Simulation summary

1. C4 Ca1 Mg3 O12 in R32, rhombohedral, (11-23) facet, terminated by a half layer of O over a half layer of C, Ca, a half layer of O, O, O, a half layer of Mg, C, 2 O, 2 O (out of 3 O) and Mg, from the bulk band edges: r²SCAN surface ionization potential (IP) 6.98 eV
2. Co2 Mo1 W1 in P4/mmm, tetragonal: r²SCAN N(E) within ~0.2 eV of EF 0.564 states/eV per atom, average band velocity magnitude at EF 5.457 10⁵ m/s, arithmetic mean of the Voigt and Reuss shear moduli 133.5 GPa, modulus of elasticity (Hill average) 347.1 GPa, single-crystal elastic constant C11 574.5 GPa, single-crystal elastic constant C12 122.4 GPa
3. HgNiGe2O6 in C2/c: r2SCAN+U modulus of the Ni atomic spin moment with SO coupling 1.72 Bohr magnetons
4. Ca3 Mg1 N6 U2 in C2/m, monoclinic: HSE06 theoretical bandgap energy 2.23 eV
5. Al2 Ca1 Te4 in I422, tetragonal, ε_biax = +3% in the (110) plane: PBEsol theoretical bandgap energy 1.23 eV
6. cubic potassium perchlorate: r²SCAN modulus of rigidity 9.0 GPa, modulus of elasticity in tension 23.2 GPa, lateral contraction ratio ν 0.29, mass density 2.22 g/cm^3, K 18.0 GPa, universal anisotropy index A^U 0.20; vs expt.: density = 2.177 g/cm³ (cubic, 613 K, X-ray density, X-ray powder diffraction); KClO4 (Pnma): bulk modulus = 19.3 GPa
7. Zr4NbC5 in I4/mmm: r²SCAN orbital-resolved DOS at EF for Zr 4d (eV⁻¹ per Zr atom) 0.18, orbital-resolved DOS at EF for Nb 4d (eV⁻¹ per Nb atom) 0.40, orbital-resolved DOS at EF for C 2p (eV⁻¹ per C atom) 0.19
8. F12 Mn1 Ta2 in P-1, triclinic: r2SCAN+U+rVV10 elastic stiffness constant C24 0.5 GPa, elastic stiffness constant C25 0.1 GPa, elastic stiffness constant C26 0.8 GPa, elastic stiffness constant C34 0.4 GPa, elastic stiffness constant C35 -3.5 GPa, elastic stiffness constant C36 2.3 GPa
9. O6 Pu1 Rb2 Tl1 in I4/mmm, tetragonal: r²SCAN VB1–VB2 splitting in the spin channel of the VBM 0.01 eV
10. Rh1 Sn1 V1 in F-43m, cubic: r²SCAN Sn 5p orbital occupancy per atom 2.9, Sn 5p-band center vs. VBM (occupied states) -2.59 eV
11. double perovskite Ca2AlTaO6, conduction electrons: HSE06 with spin–orbit coupling maximum PF/τ at 300 K with a Seebeck coefficient of at least 100 μV/K in magnitude 8.9 ×10¹⁰ W/(m K² s)
12. ScCuZn11 in C2/m: r²SCAN orbital-resolved DOS at EF for Sc 3d (eV⁻¹ per Sc atom) 0.90, orbital-resolved DOS at EF for Cu 3d (eV⁻¹ per Cu atom) 0.067, orbital-resolved DOS at EF for Zn 3d (eV⁻¹ per Zn atom) 0.007
13. La1 O1 Se1 in Cmce, orthorhombic: r2SCAN with spin–orbit coupling (remark: The undoped crystal's own electrons and holes change the coefficient by 10 μV/K or more up to 10¹⁹ per cm³ at 900 K, and the second set's often at heavier doping and lower temperature too. Those values hang on the gap, and on giving electrons and holes the same relaxation time. r2SCAN usually makes a gap too narrow. HSE06 gives these bands a gap of 1.38 eV) intrinsic carrier conc. (T = 600 K) 4.1e+16 cm⁻³, intrinsic carrier conc. (T = 900 K) 1.3e+18 cm⁻³
14. As1 S1 Se1 in C2/m, monoclinic, p-type transport: HSE06 with spin–orbit coupling Seebeck coefficient at 600 K and a carrier concentration of 1e+18 cm⁻³ 679 uV/K, Seebeck coefficient at 600 K and a carrier concentration of 1e+19 cm⁻³ 509 uV/K, Seebeck coefficient at 600 K and a carrier concentration of 1e+20 cm⁻³ 314 uV/K, Seebeck coefficient at 600 K and a carrier concentration of 1e+21 cm⁻³ 137 uV/K
15. α-PbO2-type germanium dioxide: r²SCAN maximum distance from O to its first-shell neighbors 1.936 Å
16. SnPb3C2Ge2 in Pmm2, -1.6% biaxial strain in the (001) plane: r²SCAN lowest optical phonon frequency at Γ (imaginary shown as negative) 28.43 1/cm